First-principles data

At the PBEsol level, RhAl3 (space group Pm-3n) shows a lowest optical phonon at the zone centre (negative if imaginary) of 124.5 cm⁻¹, a mean linear thermal expansion coefficient at 300 K of 13.26 10⁻⁶/K, a mean Grüneisen parameter at 300 K of 2.261, a heat capacity at constant pressure at 300 K of 91.52 J/(mol K) and an entropy at 298.15 K of 108.72 J/(mol K). At the r2SCAN level, K2NiCl4 (space group P4/mmm) shows a lowest optical phonon at the zone centre (negative if imaginary) of 91.52 cm⁻¹, a mean linear thermal expansion coefficient at 300 K of 35.08 10⁻⁶/K, a thermal expansion coefficient across the c axis at 300 K of 23.27 10⁻⁶/K, a thermal expansion coefficient along the c axis at 300 K of 58.70 10⁻⁶/K, a mean Grüneisen parameter at 300 K of 1.220 and a heat capacity at constant pressure at 300 K of 170.45 J/(mol K).